DFT results

Crystal & Symmetry & Functional & Remark & Energy relative to the C2/m structure [meV/atom] \\
\hline
Ti5Ir & P4/mmm & LDA (VWN) & doubtful: it includes the strain energy of another functional's geometry & 43.25 \\